First-principles data

compound	symmetry	method	result
trigonal AuBi2	P-3m1	r2SCAN+rVV10	ρ × λ (worst axis) 12.8 ×10⁻¹⁶ Ω m²
Sc5Au2	Ibam	r2SCAN	ρ × λ (worst axis) 107 ×10⁻¹⁶ Ω m²; transport spin polarization Pt 50 %
orthorhombic Sc5Zr3	Cmmm	r2SCAN	ρ × λ (worst axis) 28.7 ×10⁻¹⁶ Ω m²
orthorhombic Ta7Nb5	Cmmm	r2SCAN	ρ × λ (worst axis) 7.14 ×10⁻¹⁶ Ω m²
orthorhombic Ba2In3Sn	Pmm2	r2SCAN	ρ × λ (worst axis) 41.8 ×10⁻¹⁶ Ω m²
MgTiPd2Cu2Al2	P-4m2	r2SCAN	ρ × λ (worst axis) 16.0 ×10⁻¹⁶ Ω m²
orthorhombic CaYPd2Si4	Amm2	r2SCAN	ρ × λ (worst axis) 26.3 ×10⁻¹⁶ Ω m²
hexagonal Y2NbIr3	P6_3/mmc	r2SCAN	ρ × λ (worst axis) 16.3 ×10⁻¹⁶ Ω m²